DFT results

According to SevenNet-0 (machine-learned potential), Y4Ag2ZnGa (R-3m, no. 166) (applied [1-100]–[11-20] shear of +2.25%) has an E(ε) − E(0) of 0.591 meV/atom and a tangential stress of 0.354 GPa.
At the DFT-r2SCAN level, NaTl2GdF6 (I4/m) shows an average Bader charge of Na of 0.90 e, an average Bader charge of Tl of 0.87 e, an average Bader charge of Gd of 2.29 e and an average Bader charge of F of -0.82 e.
According to HSE06 + SOC, holes in NH4LiBeF4 (Pna21, no. 33) (remark: The holes are so heavy that they may hop rather than move in bands, which the calculation assumes) has a Seebeck coefficient S at T = 600 K and doping concentration 1e+18 cm⁻³ of 844 μV K⁻¹, a Seebeck coefficient S at T = 600 K and doping concentration 1e+19 cm⁻³ of 646 μV K⁻¹, a Seebeck coefficient S at T = 600 K and doping concentration 1e+20 cm⁻³ of 447 μV K⁻¹ and a Seebeck coefficient S at T = 600 K and doping concentration 1e+21 cm⁻³ of 248 μV K⁻¹.
At the DFT-r2SCAN level, Zn5TeSe4 (R3m, no. 160) (calculated at 300 K) shows a median phonon mean free path for heat conduction of 110 nm, a median group velocity of heat-carrying phonons of 2.2 km s⁻¹ and a median lifetime of the phonons responsible for heat conduction of 46 ps.
According to HSE06+BSE, BaSrPbF6 (Imm2) has an E_b^exc of the direct-exciton ground state of 1.520 eV, a lowest bright exciton energy of 5.165 eV and a refractive index at λ = 589 nm from the Bethe–Salpeter equation of 1.717.
According to DFT-r2SCAN, Sc2InAl (Pmmm, no. 47) has an ε_2 at 3 eV excluding the intraband (Drude) term of 15 and an ε_2 at 5 eV excluding the intraband (Drude) term of 11.
At the DFT-r2SCAN level, Cr3IrN (Pm-3m, no. 221) shows a highest lattice vibrational frequency of 693 cm⁻¹, a phonon band center of 274 cm⁻¹, a Debye temperature θ_D from the average phonon frequency of 526 K, a largest phonon DOS gap of 158 cm⁻¹, a zero-point energy of 51.0 meV/atom and a specific heat at constant volume at 298 K of 0.289 J/g·K.
According to r2SCAN+D4, WTeSe (P-3m1, no. 164) (remark: with spin-orbit coupling) has a formation energy with respect to competing phases of 57 meV/atom.
According to r2SCAN+rVV10, Rb2Sc2PaS6 (C2/m, no. 12) has a shear modulus of 23.5 GPa, an E of 59.2 GPa, a Poisson's ratio σ of 0.26, a calculated density of 3.78 g/cc, a modulus of hydrostatic compression of 40.1 GPa and a universal anisotropy index A^U of 0.86.
According to DFT-r2SCAN, the NiPt2Ag (10-11) surface (R-3m, no. 166) (terminated by half a layer of Ag, with Pt beneath) has an E_surf of 1.7 J/m^2.
According to RPA, on RPBE's structures, the Tm2Ni2In (010) surface (Cmmm, no. 65) has a CO adsorption energy (RPA) of -1.73 eV.
According to r2SCAN+rVV10, Sr4RhBr5 (C2/m) has a distance to the convex hull of 68 meV/atom, an E_coh per atom of 3.91 eV per atom and a calculated density of 4.15 g/cc.